Simulation summary

Calculations on a neutral missing Li atom (v_Li) in orthorhombic Li₄La₃Ge₄ in Immm, no. 71 (in the lithium-rich limit) with DFT (r2SCAN) yield a formation energy before geometry optimization of 1.74 eV. With DFT (r2SCAN), we obtain for a neutral missing Ta atom (v_Ta) in orthorhombic Sr₂Ta₂O₇ in Cmc2₁, no. 36 (4a site (0, 0.34, 0.49), Ta-rich conditions) a formation energy before geometry optimization of 20.19 eV and a change in total magnetic moment of 1 Bohr magnetons. Calculations on a neutral missing Si atom (v_Si) in CrB-type CaSi (in the silicon-rich limit) with DFT (r2SCAN) yield a formation energy before geometry optimization of 2.09 eV. With DFT (r2SCAN), we obtain for a neutral missing Zr atom (v_Zr) in hexagonal Zr₅GaSn₃ in P6₃/mcm, no. 193 (4d (1/3, 2/3, z) with z = 0, Zr-rich chemical potentials) a formation energy before geometry optimization of 2.55 eV and a change in total magnetic moment of 0.0 Bohr magnetons. With DFT (r2SCAN), we obtain for a neutral missing O atom (v_O) in tetragonal La₂O₂Te in I4/mmm, no. 139 (in the oxygen-rich limit) a formation energy before geometry optimization of 6.90 eV and a change in total magnetic moment of 0.0 Bohr magnetons. With DFT (r2SCAN), we obtain for a neutral missing Nb atom (v_Nb) in Nb₄AlC₃ MAX phase (Wyckoff 4e, x = 0, y = 0, z = 0.16, niobium-rich growth conditions) a formation energy before geometry optimization of 4.06 eV and a change in total magnetic moment of 0.0 Bohr magnetons. With DFT (r2SCAN), we obtain for a neutral missing Ce atom (v_Ce) in cubic CeMgNi₄ in F4̄3m, no. 216 (in the cerium-rich limit) (remark: ends as Mg on Ce's site beside a vacancy of Mg) a formation energy before geometry optimization of 4.26 eV and a change in total magnetic moment of 0.0 Bohr magnetons. Calculations on a neutral missing Cu atom (v_Cu) in sulvanite Cu₃NbSe₄ in P4̄3m, no. 215 (in the copper-rich limit) with DFT (r2SCAN) yield a formation energy before geometry optimization of 1.15 eV. With DFT (r2SCAN), we obtain for a neutral missing Sr atom (v_Sr) in tetragonal SrTiO₃ in P4mm, no. 99 (in the strontium-rich limit) a formation energy before geometry optimization of 10.35 eV and a change in total magnetic moment of 0.0 Bohr magnetons. Calculations on a neutral missing Ba atom (v_Ba) in rhombohedral Ba₃Lu₄O₉ in R3, no. 146 (3a site (0, 0, 0.58), Ba-rich conditions) with DFT (r2SCAN) yield a formation energy before geometry optimization of 9.23 eV and a change in total magnetic moment of 1.8 Bohr magnetons. With DFT (r2SCAN), we obtain for a neutral missing F atom (v_F) in cotunnite-type BaF₂ (4c site (0.47, 0.25, 0.83), under F-rich conditions) a formation energy before geometry optimization of 6.66 eV and a change in total magnetic moment of 1 Bohr magnetons. Calculations on a neutral missing Al atom (v_Al) in monoclinic BaAl₂As₂ in P2₁/c, no. 14 (Wyckoff 4e, x = 0.44, y = 0.01, z = 0.77, aluminum-rich growth conditions) with r2SCAN+rVV10 yield a formation energy before geometry optimization of 3.11 eV and a change in total magnetic moment of 0.9 Bohr magnetons. With DFT (r2SCAN), we obtain for a neutral Hg vacancy in EuHg3 in P63/mmc (Hg-rich) a formation energy before geometry optimization of 0.80 eV and a change in total magnetic moment of 0.0 Bohr magnetons. Calculations on a neutral missing vanadium atom (Va_V) in A15 V₃Au in Pm3̄n, no. 223 (in the vanadium-rich limit) with DFT (r2SCAN) yield a formation energy before geometry optimization of 2.32 eV and a change in total magnetic moment of 2.4 Bohr magnetons. With DFT (r2SCAN), we obtain for a neutral missing Ni atom (v_Ni) in tetragonal CoNiSi₄ in P4/mmm, no. 123 (in the nickel-rich limit) a formation energy before geometry optimization of 2.94 eV and a change in total magnetic moment of 0.0 Bohr magnetons. With DFT (r2SCAN), we obtain for a neutral missing Sn atom (v_Sn) in cubic Co₂₁Sn₂B₆ in Fm3̄m, no. 225 (in the tin-rich limit) a formation energy before geometry optimization of 2.36 eV. Calculations on a neutral missing vanadium atom (Va_V) in orthorhombic TiV₂Ru in Immm, no. 71 (in the vanadium-rich limit) with DFT (r2SCAN) yield a formation energy before geometry optimization of 3.43 eV and a change in total magnetic moment of 0.0 Bohr magnetons. With r2SCAN+rVV10, we obtain for a neutral missing Te atom (v_Te) in monoclinic Sc₄GeTe₄ in C2/m, no. 12 (4i site at (0.4, 0, 0.6), Te-rich conditions) a formation energy before geometry optimization of 3.55 eV and a change in total magnetic moment of 0.0 Bohr magnetons. Calculations on a neutral missing N atom (v_N) in monoclinic BaSi₇N₁₀ in Pc, no. 7 (2a site (0.22, 0.16, 0.34), N-rich conditions) with DFT (r2SCAN) yield a formation energy before geometry optimization of 5.06 eV and a change in total magnetic moment of 1 Bohr magnetons. With r2SCAN+U, we obtain for a neutral missing Se atom (Va_Se) in monoclinic VO(SeO₃) in P2₁/c, no. 14 (in the selenium-rich limit) a formation energy before geometry optimization of 6.63 eV and a change in total magnetic moment of -4 Bohr magnetons. Calculations on a neutral La vacancy in La6WO12 in R-3 (La-rich) with DFT (r2SCAN) yield a formation energy before geometry optimization of 15.01 eV and a change in total magnetic moment of 1 Bohr magnetons. Calculations on a neutral missing Pd atom (v_Pd) in orthorhombic ScPdGa in Pnma, no. 62 (in the palladium-rich limit) with DFT (r2SCAN) yield a formation energy before geometry optimization of 2.59 eV and a change in total magnetic moment of 0.0 Bohr magnetons. With DFT (r2SCAN), we obtain for a neutral Ta vacancy in TaNb2O6 in P42/mnm (Ta-rich) a formation energy before geometry optimization of 8.50 eV and a change in total magnetic moment of 0.3 Bohr magnetons. With DFT (r2SCAN), we obtain for a neutral Ca vacancy in Ba3CaSn2 in Ibam (Ca-rich) a formation energy before geometry optimization of 2.48 eV and a change in total magnetic moment of 0.0 Bohr magnetons.